Calculated properties

RbGaSe2 (I-42d, tetragonal) / r²SCAN+rVV10 / volume of the conventional unit cell 471.5 Å³ / number of formula units Z 4
Sn3SiGe (Pm) / r²SCAN / unit-cell volume 589.1 Å³ / number of formula units Z 4
Ba2SnZr3O9 (P4/mmm) / GGA-PBEsol / cell volume 216.8 Å³ / number of atoms in the cell 15
KAu (Cmcm, orthorhombic) / r²SCAN / unit-cell volume 257.8 Å³ / number of formula units Z 4 / volume per atom 32.22 Å³
ordered W0.25Mo0.75 (P4/mmm, tetragonal) / GGA-PBEsol / cell volume V 61.63 Å³ / number of atoms in the cell 4
Co6MnO8 (Fm-3m) / GGA-PBE (remark: not the ground state) / cell volume 601.7 Å³ / number of formula units Z 4
KTlMo2O8 (P-3m1, trigonal) / r²SCAN / conventional cell volume (12 atoms) 221.0 Å³
In6Te2Se3S (Cm, monoclinic) / r²SCAN+D3(BJ) / volume of the conventional unit cell (Z = 2) 758.8 Å³ / volume per atom 31.62 Å³